Computed values

With r2SCAN+rVV10, we obtain for K2Nb3Br9 in C2/m a volume of the unit cell of 1616 Å³ and a number of atoms in the cell of 56.
With SevenNet-l3i5 (machine-learned potential), we obtain for SOD-magnesium oxide a cell volume V of 179.6 Å³ and a number of formula units Z of 6.
Calculations on Zn$_{2}$IrMo in P4mm, no. 99 with r²SCAN yield a conventional cell volume of 56.80 Å³ and a number of atoms in the cell of 4.
With HSE06, we obtain for NaZn2InTe4 in I-4 a unit-cell volume of 530.2 Å³, a number of atoms in the cell of 16 and a volume per atom of 33.14 Å³.
With r2SCAN+U, we obtain for Co$_{6}$Li$_{11}$O$_{18}$ in Fdd2, no. 43 a volume of the unit cell of 2279 Å³ and a number of formula units Z of 8.
Calculations on Hg$_{3}$PbS$_{2}$Te$_{2}$ in Amm2, no. 38 with HSE06 yield a conventional cell volume (Z = 2) of 497.1 Å³ and a volume per atom of 31.07 Å³.
Calculations on tetragonal SRO in I4/mcm, no. 140 with PET-OMat-S (machine-learned potential) yield a conventional cell volume (Z = 4) of 248.3 Å³ and a volume per atom of 12.42 Å³.
Calculations on HfRhPdAg in Pmmm with SOGGA yield a unit cell volume (Z = 1) of 62.02 Å³.
Calculations on Al$_{2}$SeS in R3m, no. 160 with LDA yield a volume of the unit cell (hexagonal axes) of 268.0 Å³ and a number of formula units Z of 3.
With PET-MAD-S 1.6 (machine-learned potential), we obtain for Zn$_{3}$Hg$_{3}$CdSe$_{7}$ in R3m, no. 160 a unit-cell volume (hexagonal axes) of 1112 Å³ and a number of formula units Z of 3.
With r²SCAN, we obtain for Li$_{2}$AgNaRb$_{4}$Te$_{4}$ in I$\bar{4}$2m, no. 121 a volume of the conventional unit cell of 818.0 Å³ and a number of atoms in the cell of 24.
Calculations on L12 zirconium trialuminide with revTPSS yield a conventional cell volume of 67.77 Å³ and a number of formula units Z of 1.
With r2SCAN+U, we obtain for CoZn$_{2}$SbO$_{6}$ in R3, no. 146 a unit cell volume (hexagonal axes) of 308.1 Å³, a number of atoms in the cell of 30 and a volume per atom of 10.27 Å³.
Calculations on MoGeSi in F222, no. 22 with r²SCAN yield a conventional cell volume of 341.2 Å³, a number of formula units Z of 8 and a volume per atom of 14.22 Å³.
With r²SCAN, we obtain for Zr$_{4}$SiCN$_{4}$ in R3m, no. 160 a volume of the conventional unit cell (hexagonal axes, 30 atoms) of 354.9 Å³.
Calculations on HgPbCs$_{2}$Br$_{6}$ in P4/mmm, no. 123 with SevenNet-0 (machine-learned potential) yield a volume of the conventional unit cell (10 atoms) of 400.8 Å³.